{"compound": "Zr₂TaIr₃", "space_group": "No. 71", "method": "DFT-r2SCAN", "unit cell volume [Å³]": 214.2, "number of atoms in the cell": 12, "volume per atom [Å³]": 17.85}
{"compound": "C₅H₃Cl₂HgI₂As", "space_group": "No. 15", "method": "rVV10", "unit cell volume (112 atoms) [Å³]": 2366}
{"compound": "CsRbZn2As2", "space_group": "P-3m1", "method": "r²SCAN+rVV10", "unit cell volume [Å³]": 173.5, "number of atoms in the cell": 6, "volume per atom [Å³]": 28.92}
{"compound": "Zr₃TiAu₄In₈", "space_group": "No. 139", "method": "DFT-PBEsol", "unit cell volume [Å³]": 629.7, "number of formula units Z": 2}